Simulation summary

Within GGA-PBEsol, K2PdCd2Cl8 [C2/m, No. 12] is found to have a volume of 25.0 Å³/atom.
ScMoN3 [Ama2, No. 40] (+4.5% (100) biaxial strain, out-of-plane dimension fixed) was studied in HSE, where its lowest Γ-point phonon frequency excluding acoustic modes (imaginary reported as negative) equals -137.0 cm⁻¹.